Calculated properties

| compound | symmetry | system | functional | result |
|---|---|---|---|---|
| Li2MgF4 | Cmmm | - | r2SCAN, of the electrons alone, at long wavelengths | refractive index 1.375; refractive index anisotropy (Δn) 0.019 |
| Zn2STe | P-4m2 | - | TASK | CBM effective mass 0.23 m_e |
| AgCu2Ge | Fm-3m | - | MS2 | electronic density of states near the Fermi level (within about 0.2 eV) 0.234 states/eV per atom; mean carrier speed at the Fermi energy 10.03 10⁵ m/s |
| LiCa2Ga | Fm-3m | - | HSE06 hybrid DFT | enthalpy of formation -0.28 eV per atom |
| RhRu3 | P-6m2 | - | MACE-MPA-0 (machine-learned potential) | incompressibility 337 GPa |
| MoRuSi | F-43m | - | DFT-LDA | cell volume per atom 15.6 Å3/atom |
| MnBe3 | P63/mmc | - | r2SCAN meta-GGA | maximum atomic magnetic moment μ_max 2.65 μB; Js 0.81 T; absolute DOS spin polarization at EF 2 %; lowest energy among non-FM spin configurations, referenced to FM 54 meV per magnetic atom |
| BaGe | Cmcm | - | DFT (PBE) | theoretical band gap 0.00 eV |
| cubic BAs | F-43m | +1.5% isotropic strain within the (001) plane | PBEsol on HSE06 bands + spin-orbit coupling | 300 K electron mobility averaged over x, y and z 1987 cm²/(V s); average electron mobility in the strained plane at 300 K 2762 cm²/(V s); electron mobility perpendicular to the strained plane at 300 K 435.8 cm²/(V s); directionally averaged hole mobility at 300 K 6778 cm²/(V s); hole mobility at 300 K averaged over directions in the strained plane 7055 cm²/(V s); hole mobility perpendicular to the strained plane at 300 K 6225 cm²/(V s) |
| Ti7O9 | P-6 | - | DFT (PBE) | net magnetization 0.00 μB per atom |
| GaSbO4 | Pnc2 | - | r2SCAN meta-GGA | net magnetization 0.00 μB per atom |
| rock salt MgS | - | - | DFT (PBE) | net magnetization 0.00 μB per atom |